{"formula": "Pd2Pt4Ge3", "sg": "Amm2", "xc": "SevenNet-l3i5 (machine-learned potential)", "unit cell volume [Å³]": 284.5, "number of atoms in the cell": 18}
{"formula": "Pd8Ge", "sg": "Cmmm, #65", "xc": "r²SCAN", "unit cell volume [Å³]": 277.7, "number of formula units Z": 2, "volume per atom [Å³]": 15.43}
{"formula": "CuSi", "sg": "Immm, #71", "xc": "HSEsol", "unit cell volume [Å³]": 109.6, "number of formula units Z": 4, "volume per atom [Å³]": 13.70}
{"formula": "TaNi4Be", "sg": "R3m, #160", "xc": "r²SCAN", "unit cell volume (hexagonal axes, Z = 3) [Å³]": 198.5, "volume per atom [Å³]": 11.03}
{"formula": "Pt2InZn", "sg": "Pmmm, #47", "xc": "GGA-PBEsol", "unit cell volume [Å³]": 62.58, "number of formula units Z": 1}
{"formula": "Cs2NaP", "sg": "P6_3/mmc, #194", "xc": "LDA", "remark": "doubtful: it relaxed to a cell whose proportions differ from the given one's by over 8%", "unit cell volume [Å³]": 275.5, "number of formula units Z": 2}
{"formula": "ZrNiSi3", "sg": "Cmmm", "xc": "r²SCAN", "unit cell volume [Å³]": 299.0, "number of formula units Z": 4}
{"formula": "NbN", "sg": "I4_1md, #109", "xc": "PET-MAD-S 1.6 (machine-learned potential)", "unit cell volume (Z = 4) [Å³]": 87.31}
{"formula": "ordered Hf0.5Ti0.5Si2", "sg": "Pm, #6", "xc": "MACE-MPA-0 (machine-learned potential)", "unit cell volume (6 atoms) [Å³]": 91.36}
{"formula": "ErZrOs2", "sg": "P4/mmm, #123", "xc": "GGA-PBEsol", "unit cell volume [Å³]": 71.08, "number of formula units Z": 1, "volume per atom [Å³]": 17.77}
{"formula": "Ta6Cu3Pd", "sg": "Amm2, #38", "xc": "EAM (force field)", "unit cell volume [Å³]": 324.8, "number of formula units Z": 2}
{"formula": "antifluorite Mg2Ge", "sg": "Fm-3m, #225", "xc": "revPBE", "unit cell volume (12 atoms) [Å³]": 270.8}
{"formula": "CdZn2SeTe2", "sg": "P3m1", "xc": "GGA-PBEsol", "unit cell volume [Å³]": 167.0, "number of formula units Z": 1, "volume per atom [Å³]": 27.83}
{"formula": "MgYZn4", "sg": "Immm, #71", "xc": "HISS", "unit cell volume [Å³]": 228.5, "number of atoms in the cell": 12}
{"formula": "Ta4VW", "sg": "C2/m, #12", "xc": "PET-OMAD-S (machine-learned potential)", "unit cell volume (12 atoms) [Å³]": 199.0}
{"formula": "Sn", "sg": "R-3m", "xc": "BEEF-vdW", "unit cell volume (hexagonal axes, 9 atoms) [Å³]": 259.2}
{"formula": "cubic perovskite BaPuO3", "xc": "r²SCAN", "unit cell volume (Z = 1) [Å³]": 84.56}
{"formula": "half-Heusler LaPdBi", "xc": "r2SCAN0", "unit cell volume (12 atoms) [Å³]": 328.4}
{"formula": "CuGeAsTe", "sg": "Pmn2_1, #31", "xc": "r²SCAN", "unit cell volume (Z = 2) [Å³]": 194.6, "volume per atom [Å³]": 24.33}
{"formula": "3R-AgCoO2", "xc": "MACE-MPA-0+D3(BJ) (machine-learned potential)", "unit cell volume (hexagonal axes, Z = 3) [Å³]": 128.6, "volume per atom [Å³]": 10.72}
{"formula": "Ba2SrIn", "sg": "P4/mmm", "xc": "r²SCAN", "unit cell volume (4 atoms) [Å³]": 201.2}
{"formula": "Cs2Li2PbO4", "sg": "P-1, #2", "xc": "r²SCAN", "unit cell volume (Z = 2) [Å³]": 355.3}
{"formula": "C15 LaPt2", "sg": "Fd-3m", "xc": "LDA", "unit cell volume (24 atoms) [Å³]": 455.5, "volume per atom [Å³]": 18.98}
{"formula": "La2Mn3FeSi4", "sg": "P-4m2, #115", "xc": "r²SCAN", "unit cell volume (10 atoms) [Å³]": 179.4, "volume per atom [Å³]": 17.94}
{"formula": "Pt2CdBi", "sg": "P-6m2", "xc": "r²SCAN", "unit cell volume (Z = 1) [Å³]": 85.52}
{"formula": "W2Ta", "sg": "Cmcm", "xc": "EAM (force field)", "unit cell volume [Å³]": 197.5, "number of formula units Z": 4}
{"formula": "Nb4B3C2", "sg": "Cmcm, #63", "xc": "GGA-PBE", "unit cell volume [Å³]": 384.5, "number of atoms in the cell": 36}
{"formula": "Cu5In", "sg": "Cmmm, #65", "xc": "r²SCAN", "unit cell volume [Å³]": 156.5, "number of atoms in the cell": 12, "volume per atom [Å³]": 13.04}
{"formula": "Rb5O2F", "sg": "Cmcm, #63", "xc": "r2SCAN+rVV10", "unit cell volume [Å³]": 996.8, "number of formula units Z": 4, "volume per atom [Å³]": 31.15}
{"formula": "BaBe2As2", "sg": "I4/mmm, #139", "xc": "GGA-PBE", "unit cell volume (Z = 2) [Å³]": 198.8, "volume per atom [Å³]": 19.88}
{"formula": "Rb2Ti3CrO9", "sg": "C2/m, #12", "xc": "PBE+U", "unit cell volume (60 atoms) [Å³]": 864.6}
{"formula": "CoNi3Ge2", "sg": "P4mm", "xc": "GGA-PBEsol", "unit cell volume [Å³]": 70.95, "number of formula units Z": 1, "volume per atom [Å³]": 11.83}